DFT results

crystal  space group  method  remark  result
Co1 Pt1  Pm-3m  MEAM (force field)  -  unit cell volume 26.34 Å³; number of formula units Z 1
Ag1 C4 Na1 Sr1  R3m  r²SCAN  -  cell volume (hexagonal axes, Z = 3) 508.4 Å³; volume per atom 24.21 Å³
Ga3Bi3TeSe5  Cm  MACE-MPA-0 (machine-learned potential)  -  unit-cell volume 678.8 Å³; number of atoms in the cell 24
Cu2ZnSnTe2Se2  P1  r2SCAN+rVV10  -  conventional cell volume 203.0 Å³; number of formula units Z 1
F6 In2 Mg1 Zn1  Fm-3m  PBEsol  -  unit cell volume 546.3 Å³; number of formula units Z 4
Ag7 S8 Sr4  P3m1  r²SCAN  -  cell volume 439.8 Å³; number of atoms in the cell 19
TcO(SO4)·H2O  C2  r²SCAN  -  volume of the unit cell (40 atoms) 459.2 Å³
Co5 Rh1  P-62m  PBEsol  -  volume of the conventional unit cell 66.31 Å³; number of formula units Z 1
TlAg2AuTe2  C2/m  r2SCAN+rVV10  -  unit cell volume (Z = 4) 632.4 Å³
O2 Ti1  P3_221  GFN1-xTB (tight binding)  -  cell volume V 153.2 Å³; number of formula units Z 3; volume per atom 17.02 Å³
Sr2RuAuZn6  C2/m  HSE06  doubtful  unit cell volume 456.6 Å³; number of formula units Z 2; volume per atom 22.83 Å³
Au3 Ca3 Sb4  I-43d  PBE  -  volume of the conventional unit cell (40 atoms) 1049 Å³; volume per atom 26.22 Å³
2H-GaSb  -  WC  -  unit cell volume (Z = 2) 114.2 Å³; volume per atom 28.56 Å³
C1 S1 Se1 Y4  Imma  r²SCAN  -  unit-cell volume 667.1 Å³; number of formula units Z 4
N5 Nb1 Zr4  Immm  PBEsol  -  unit cell volume 230.6 Å³; number of formula units Z 2
Fe1 Pt3  I4/mmm  SevenNet-l3i5 (machine-learned potential)  not the ground state  conventional cell volume 117.4 Å³; number of atoms in the cell 8
Al2 Co3 Ir3  P-6m2  vdW-DF2  doubtful  conventional cell volume (Z = 1) 113.7 Å³
Co2 Fe1 Pt2  Imm2  PET-OMat-S (machine-learned potential)  -  volume of the conventional unit cell (Z = 2) 131.9 Å³
Mg7 Se6 Te1  R3m  r²SCAN  -  cell volume V (hexagonal axes) 1141 Å³; number of atoms in the cell 42
MgLaNi2As2  P-3m1  SevenNet-0 (machine-learned potential)  -  unit cell volume (Z = 1) 107.6 Å³
Ca1 Re2 Si2  I4/mmm  PBEsol  -  cell volume (Z = 2) 169.9 Å³
Ba1 In2 Te4  I422  r2SCAN+SOC  -  conventional cell volume 540.7 Å³; number of formula units Z 2
In2 Te5  I4/m  LDA  -  conventional cell volume (Z = 2) 443.9 Å³
Au1 Cl6 Tc1  P-1  r²SCAN  -  cell volume (Z = 1) 192.6 Å³
C1 N4 Ta3 Zr2  P3m1  rVV10  -  unit-cell volume (Z = 1) 118.9 Å³
Au2 Hg1 Si1 Te4  I-42m  PBEsol  -  volume of the unit cell (16 atoms) 484.1 Å³
Ni1 Ru1 Sn2 Ta2  I-42d  r²SCAN  -  unit cell volume 447.4 Å³; number of formula units Z 4
cubic K2PtI6  -  r2SCAN+rVV10  -  unit-cell volume 1368 Å³; number of atoms in the cell 36
Ga2 Sr3  I4/mmm  r2SCAN+rVV10  -  volume of the conventional unit cell (10 atoms) 336.8 Å³; volume per atom 33.68 Å³
Au1 Gd1 Mg1  P-62m  PBE  -  conventional cell volume (9 atoms) 212.0 Å³; volume per atom 23.55 Å³
Al1 Cu12 Li3  Im-3m  PBEsol  -  unit cell volume 371.2 Å³; number of atoms in the cell 32; volume per atom 11.60 Å³
K3YF6  P21/c  r²SCAN  -  cell volume (20 atoms) 370.0 Å³